DFT results

Y3PdZn2 (space group P4/mmm); r2SCAN meta-GGA; volume of the conventional unit cell: 132.9 Å³; number of atoms in the cell: 6
Y3ScP4 (space group Pm-3m); PET-MAD-S 1.6 (machine-learned potential); volume of the conventional unit cell (Z = 1): 176.4 Å³
SnCdTe2 (space group R3m); PET-OMat-S+D3(BJ) (machine-learned potential); volume of the conventional unit cell (hexagonal axes): 417.6 Å³; number of formula units Z: 3
Ba3SnN (space group P63/mmc); DFT (PBEsol); volume of the conventional unit cell: 326.7 Å³; number of formula units Z: 2